At the r2SCAN+rVV10 level, triclinic FeScGeSe5 [P-1, no. 2] shows a unit-cell volume of 836.8 Å³ and a number of formula units Z of 4.
At the r2SCAN meta-GGA level, tetragonal Ba-Sr-Tl compound Ba2Sr2Tl [I4/mmm, no. 139] shows a unit-cell volume (10 atoms) of 516.6 Å³.
According to SCAN, cubic NaPbCoH6 (sodium lead cobalt hydride) [F-43m, no. 216] has a unit-cell volume (Z = 4) of 369.8 Å³.
At the DFT (PBEsol) level, Ru2FeSn [Fm-3m] shows a unit-cell volume of 232.4 Å³ and a number of atoms in the cell of 16.